Simulation summary

compound  symmetry  method  remark  net moment [μB per formula unit]
C14 ScRu$_2$  -  r2SCAN  -  0.00
Fe2CoAl  Immm  r2SCAN  -  6.43
AcPO4  P6222  r2SCAN  -  0.00
vanadium manganese gallium carbide (VMn$_3$Ga$_2$C$_2$)  P3m1, trigonal  r2SCAN  other calculations of this phase find no net moment  7.78
niobium sulfide (Nb$_2$S$_5$)  P2$_1$/m, monoclinic  r2SCAN  -  0.00
lithium magnesium nickel oxide (LiMg$_{24}$Ni$_7$O$_{32}$)  P4/mmm, tetragonal  r2SCAN  -  1.00
B2 CoFe  -  PBE  -  4.60
V-Cr-Pt compound V$_3$CrPt$_{12}$  Im$\bar{3}$m, cubic  r2SCAN  another spin order may be lower  7.17
CsSrNpCl6  P-31c  r2SCAN+U  -  4.00
V-Cu-Sn compound V$_2$CuSn  C2/m, monoclinic  r2SCAN  -  0.00
scheelite-type AgIO$_4$  -  r2SCAN+rVV10  -  0.00
ScSb$_3$O$_6$  P2$_1$, monoclinic  r2SCAN+rVV10  -  0.00
Hf-Ti-Nb-Mn compound HfTiNbMn$_3$  I4/mmm, tetragonal  AM05  another spin order may be lower  1.34
barium lanthanum manganese oxide (BaLaMn$_2$O$_5$)  P4/nmm, tetragonal  r2SCAN+U  -  0.00
copper zirconium nitride (CuZr$_2$N$_3$)  R$\bar{3}$m, rhombohedral  HSE06  -  0.00
La-Cu-Al compound LaCuAl$_3$  I4mm, tetragonal  r2SCAN  -  0.00
thorium tantalum oxide (ThTa$_2$O$_7$)  Imma, orthorhombic  r2SCAN  -  0.00
yttrium indium ruthenium oxide (YInRu$_2$O$_7$)  Imma, orthorhombic  r2SCAN+rVV10  not the ground state  4.00
Na$_2$LiBO$_3$  P$\bar{1}$, triclinic  r2SCAN  -  0.00
scandium bismuth iron oxide (ScBiFe$_2$O$_6$)  R3, rhombohedral  PBE+U  not the ground state  10.0
chromium palladium telluride (CrPd$_6$Te$_2$)  I4mm, tetragonal  r2SCAN  -  0.00
strontium manganese iridium arsenide (SrMnIrAs$_2$)  F222, orthorhombic  PBEsol  -  0.00
naquite (FeSi)  -  r2SCAN  the magnetic order is undecided  1.0
Sc3AsS3  I4132  r2SCAN  -  0.00
Cr-Co-Pt compound CrCoPt$_6$  P4mm, tetragonal  r2SCAN  -  0.00
rhodium cadmium germanide (Rh$_2$CdGe)  P4/mmm, tetragonal  r2SCAN  -  0.00
Y3ThAs4  Cmmm  r2SCAN  -  0.00
Cs$_3$ScICl$_5$  C2/c, monoclinic  r2SCAN+rVV10  -  0.00
cobalt copper telluride (Co$_2$CuTe)  P$\bar{3}$m1, trigonal  r2SCAN  the magnetic order is undecided  4.0
Ti-Mn-Ru compound Ti$_2$Mn$_2$Ru  R$\bar{3}$m, rhombohedral  LDA (VWN)  another spin order may be lower  3.98
K3CrH7  Fmm2  r2SCAN  -  0.00
barium vanadium silver oxide (Ba$_5$V$_4$AgO$_{15}$)  R$\bar{3}$m, rhombohedral  PBE+U  another spin order may be lower  1.0